Compound  Space group  System  Functional  Result
MgHgSnS4  Imma  -  DFT (r2SCAN)  magnesium electric field gradient (V<sub>zz</sub>) 0.57 ×10²¹ V/m²; Mg quadrupolar asymmetry parameter η<sub>Q</sub> 0.54; magnitude of C<sub>Q</sub>(Mg) 2.72 MHz; highest-frequency Mg NQR line 0.778 MHz; tin electric field gradient (V<sub>zz</sub>) -7.84 ×10²¹ V/m²; Sn quadrupolar asymmetry parameter η<sub>Q</sub> 0.43
Sr2InTiS5  Cmc21  -  DFT (r2SCAN)  number of electrons in occupied 5s states per In atom 0.9; occupied In 5s band center relative to the valence band maximum -7.94 eV; number of electrons in occupied 5p states per In atom 1.6; number of electrons in occupied 3d states per Ti atom 2.6; occupied Ti 3d band center relative to the valence band maximum -2.32 eV; number of electrons in occupied 3p states per S atom 5.0
TlCoF<sub>5</sub>  C2/c  -  r2SCAN+U  magnetic moment 0.00 Bohr magnetons per atom
ZrCoSi  Pnma  (0 0 1) surface, top layer Zr, then Si  DFT (r2SCAN)  local magnetic moment of the topmost Co atoms 1.32 Bohr magnetons